DFT results

According to r²SCAN+U, monoclinic sodium iron(III) sulfate (NaFe(SO4)2) (No. 12) (temp. 300 K) has a heat capacity at constant volume (Cv) of 2.22 MJ/(m³ K).

At the r2SCAN meta-GGA level, rhombohedral Y3BiO6 (No. 148) (temp. 300 K) shows a heat capacity at constant volume (Cv) of 2.23 MJ/(m³ K) and a cubic force at classical thermal amplitudes (% of harmonic) of 15.

According to r2SCAN meta-GGA, calcite calcium carbonate (No. 167) (temp. 300 K) has a heat capacity at constant volume (Cv) of 2.15 MJ/(m³ K).

At the r2SCAN meta-GGA level, beta-SrCN2 (R-3m) (at 300 K) shows a heat capacity at constant volume (Cv) of 1.69 MJ/(m³ K).

At the r2SCAN meta-GGA level, monoclinic BaPd(PO4)2 (No. 12) (temp. 300 K) shows a heat capacity at constant volume (Cv) of 2.06 MJ/(m³ K).

At the r2SCAN meta-GGA level, monoclinic lithium carbonate (temp. 300 K) shows a heat capacity at constant volume (Cv) of 2.63 MJ/(m³ K).